- monoclinic AsCaS₃ (space group P2₁/c): r²SCAN volume of the unit cell (Z = 4) 470.4 Å³, volume per atom 23.52 Å³
- tetragonal InPt₆Ti (space group P4/mmm): LDA volume of the unit cell (Z = 1) 120.0 Å³, volume per atom 15.00 Å³
- LiIn3P2Te2 (space group P-4m2): SevenNet-l3i5 (machine-learned potential) volume of the unit cell (Z = 1) 239.9 Å³
- orthorhombic AgAl₄Au₃O₈ (space group Imm2): r²SCAN volume of the unit cell (Z = 2) 355.1 Å³, volume per atom 11.10 Å³
- orthorhombic Bi₃CaMg₅ (space group Amm2): r²SCAN volume of the unit cell (18 atoms) 486.9 Å³
- hexagonal HfN (space group P6̄2m): PET-OMat-S (machine-learned potential) volume of the unit cell (6 atoms) 76.55 Å³
- tetragonal NbPt₃VZn (space group I4/mmm): GGA-PBEsol volume of the unit cell (Z = 4) 349.6 Å³, volume per atom 14.57 Å³
- Ca6Cu2Au (space group P-31m): r²SCAN volume of the unit cell (Z = 1) 297.9 Å³, volume per atom 33.10 Å³
- half-Heusler RuSbTa: TPSS volume of the unit cell 233.3 Å³, number of formula units Z 4, volume per atom 19.44 Å³
- MgCoFe2Ti3(PO4)6 (space group P1): r²SCAN+U volume of the unit cell (Z = 1) 450.7 Å³, volume per atom 12.18 Å³
- Y3Zn2In (space group P4/mmm): GGA-PBEsol volume of the unit cell (6 atoms) 138.3 Å³
- tetragonal Ba₂Cu₃MgSb₄ (space group P4̄m2): GGA-PBEsol volume of the unit cell (Z = 1) 241.2 Å³, volume per atom 24.12 Å³
- monoclinic GePt₈Si₇ (space group Cm): MACE-MPA-0 (machine-learned potential) volume of the unit cell 492.2 Å³, number of atoms in the cell 32
- cubic CrFeNbTa (space group F4̄3m): r²SCAN volume of the unit cell 230.1 Å³, number of atoms in the cell 16
- rhombohedral Ge₄SSeTe₂ (space group R3m): rev-vdW-DF2 volume of the unit cell (hexagonal axes) 694.7 Å³, number of formula units Z 3
- tetragonal Ge₂HfSbTeZr (space group P4/nmm): r²SCAN+rVV10 volume of the unit cell 252.6 Å³, number of atoms in the cell 12